Simulation summary

According to r2SCAN + SOC, electrons in GeF2 (P212121) has a S at carrier concentration 1e+18 cm⁻³ and T = 300 K of -546 μV K⁻¹, a S at carrier concentration 1e+19 cm⁻³ and T = 300 K of -351 μV K⁻¹, a S at carrier concentration 1e+20 cm⁻³ and T = 300 K of -174 μV K⁻¹ and a S at carrier concentration 1e+21 cm⁻³ and T = 300 K of -68 μV K⁻¹. According to r²SCAN, tetragonal zirconium nickel silicide (ZrNi2Si2) (I4/mmm) has a ρ × λ parallel to the c axis of 7.012 10⁻¹⁶ Ω m². At the r²SCAN level, cubic Hf-V-Rh-Al compound HfVRhAl (F-43m) shows an unsigned on-site spin magnetic moment (V, w/ SOC) of 2.40 Bohr magnetons and a total spin magnetic moment with spin-orbit coupling of 3.00 μB per formula unit. According to r2SCAN shifted to the HSE06 gap, AgPbSF (P4/nmm) has a theoretical absorption onset relative to the band gap of 0.44 eV, an E_onset (direct absorption, α = 10/μm) of 2.63 eV, an α_dir(589 nm) of 0.00 per μm and a η_max of an ideal 0.5 μm thick solar cell (direct transitions only) of 8.1 %. At the HSE level, SrUBr6 (C2/c) shows a theoretical lowest direct bandgap of 3.08 eV. At the r2SCAN+rVV10 level, orthorhombic ordered FeTe0.75Se0.25 (Imm2) shows a cell volume per atom of 23.9 Å³/atom. According to r²SCAN, tetragonal Fe-Ni-Pt compound FeNi2Pt (I-4m2) has a ħω_p (intraband, unscreened) of 5.67 eV, a minimum unscreened ħω_p over polarizations of 5.60 eV, a negative of the ratio of the real to the imaginary part of the permittivity at 633 nm of 0.17, a total solar absorptance of an opaque surface of 33 %, a luminous transmittance of a 10 nm thick film of 14 % and a spectral width of the hyperbolic regime of 0.00 eV. At the r²SCAN level, CsYO2 (P63/mmc) shows an electric field gradient V_zz at Cs of -24.7 ×10²¹ V/m², an asymmetry parameter of the electric field gradient at Cs of 0.00, an abs(C_Q) for Cs of 2.05 MHz, a highest Cs NQR frequency of 0.439 MHz, an electric field gradient V_zz at Y of 10.1 ×10²¹ V/m² and an asymmetry parameter of the electric field gradient at Y of 0.00. At the HSE12 level, orthorhombic Ca-Pt-Au-Al compound Ca2Pt5AuAl4 (Cmmm) (uniaxially strained by -0.75% along [001]) shows a theoretical bandgap of 0.00 eV. At the r2SCAN+rVV10 level, an orthorhombic Ag2CdSiTe2Se2(113) slab (Fmm2) (terminated by Te over Si, from the bulk band edges) shows a conduction band minimum below the vacuum level of 4.60 eV. According to r2SCAN with HSE06 band edges, an Al-on-Ge substitution in trigonal BaCu2GeS4 (P3_121) (at the allowed chemical potentials that minimize its formation energy) has a ΔH_f (E_F = E_VBM + E_g/2) of -0.20 eV. At the r²SCAN level, orthorhombic Ti-Nb-Pt compound Ti2NbPt (Ama2) shows a modulus of elasticity in shear of 89.3 GPa, an elastic modulus of 230 GPa, a Poisson's coefficient ν of 0.29, a density ρ of 9.75 g/cc and a bulk modulus (K) of 181 GPa. At the AM05 level, SrMnSn (P4/nmm) (at 2 GPa) shows a magnetic moment per atom of 0.00 μ_B/atom. According to HSE, a Se-on-O substitution in a-Ta28.57O71.43 (at.%) (averaged over sites) (remark: this method failed its lab check; a learned potential made the glass) has an effective electron–electron correlation energy U (charge state +1) of -0.88 eV and an effective electron–electron correlation energy U (charge state 0) of 2.29 eV. At the r²SCAN level, orthorhombic Ti-Sn-Bi compound TiSnBi (Fddd) shows a worst-axis resistivity scaling figure of merit ρ_0 × λ of 31.6 ×10⁻¹⁶ Ω m². At the r2SCAN+rVV10 level, monoclinic C8H16Au2N8Zn (C2/m) shows an energy above the convex hull of 156 meV per atom, an energy of cohesion of 4.29 eV per atom, a density ρ of 3.18 g/cc and a DFT+SOC formation energy of -0.094 eV per atom. According to r²SCAN, perovskite KMgF3 (Pm-3m) has a bulk elastic modulus of 78 GPa. As measured, it has a bulk modulus of 75 GPa (cubic perovskite, adiabatic). At the r²SCAN level, the (110) surface of Co8Si (I4/mmm) (10.4 Å film) shows a magnetic moment per atom of 1.57 μ_B/atom. At the r²SCAN level, rhombohedral Ba3GeO5 (R3m) shows an effective mass of electrons in the (001) plane of 0.46 m_0 and an effective electron mass in the c direction of 0.48 m_0. According to r2SCAN+rVV10, RbKSnCl4 (I4mm) has a mean Bader charge on rubidium atoms of 0.89 e, a mean Bader charge on potassium atoms of 0.89 e, a mean Bader charge on tin atoms of 1.32 e and a mean Bader charge on chlorine atoms of -0.78 e. According to SevenNet-l3i5 (machine-learned potential), B2 NiTi (Pm-3m) (pressurized to 16 GPa) has a bulk elastic modulus of 262 GPa. Experimentally, NiTi (B2, Pm-3m) at ambient pressure has a bulk modulus of 140 GPa. According to r2SCAN+U, Sr2CrZrO6 (I4/m) has a C16 of 10.1 GPa. According to r²SCAN, HfTiSb (P4/nmm) has a ⟨V_Bader⟩(Hf) of 17.4 Å3, a ⟨V_Bader⟩(Ti) of 13.5 Å3 and a ⟨V_Bader⟩(Sb) of 29.4 Å3. At the DD-PBE0 level, cubic SiC2N4 (Pn-3m) ((111) in-plane biaxial strain of +3.6%) (remark: doubtful: the step to a band edge, which was taken from another method's bands, may not hold here) shows a theoretical bandgap of 7.27 eV. According to r²SCAN, Y3Ga3Si (Imm2) has a density ρ of 5.42 g/cc, an E_compound − E_competing phases of 33 meV per atom, an energy of cohesion of 4.44 eV per atom and a Fermi-level density of states of 0.44 per eV per atom. According to r2SCAN+rVV10, a (111) slab of tetragonal zinc tin telluride (Zn19SnTe20) (I-4) has a surface energy σ of 0.49 J/m^2. At the r²SCAN level, Zr3Nb2Ge3 (P63/mcm) shows a ħω_p of 2.60 eV, an rms electron group velocity at E_F of 2.94 ×10⁵ m/s, a product of resistivity and mean free path of 24.1 ×10⁻¹⁶ Ω m², a lowest plasma frequency ω_p of 2.04 eV, an ω_p,max of 3.46 eV and a best-axis ρλ of 17.0 ×10⁻¹⁶ Ω m². According to r2SCAN+rVV10 and r2SCAN, Ba3Sr3As4P2 (P-62m) has a C11 of 70.2 GPa, a C12 of 32.8 GPa, a C13 of 26.5 GPa, a C33 of 68.8 GPa and a C44 of 24.8 GPa. At the r²SCAN level, MgMnZn4 (F-43m) shows a ΔH_f of -0.12 eV per atom. According to r²SCAN, orthorhombic La-Y-Cu compound LaYCu4 (Immm) has a reflectivity at 450 nm of 42 %, a reflectivity at 550 nm of 63 %, a reflectivity at 633 nm of 76 % and a reflectivity at 650 nm of 77 %. At the r²SCAN level, tetragonal V-Mn-Ga compound VMnGa2 (P4/mmm) shows a ħω_p (intraband, unscreened) of 3.33 eV, a minimum unscreened ħω_p over polarizations of 2.37 eV, an energy of the lowest-lying plasmon of 16.79 eV, a total solar absorptance of an opaque surface of 44 %, a luminous transmittance of a 10 nm thick film of 23 % and a spectral width of the hyperbolic regime of 0.00 eV. According to r2SCAN + SOC, monoclinic La3Si3Cl2 (C2/m) (remark: The undoped crystal's own electrons and holes change the coefficient by 10 μV/K or more up to 10²¹ per cm³ at 300 K, up to 10²¹ at 600 K and up to 10²¹ at 900 K, and the second set's often at heavier doping and lower temperature too. Those values, of which some even have their sign reversed, hang on the overlap, and on giving electrons and holes the same relaxation time. r2SCAN can close a real gap. HSE06 gives these bands no gap) has an intrinsic S at T = 300 K along the principal axis with the smallest σ of 17 μV K⁻¹, an intrinsic S at T = 600 K along the principal axis with the smallest σ of 14 μV K⁻¹ and an intrinsic S at T = 900 K along the principal axis with the smallest σ of 5 μV K⁻¹.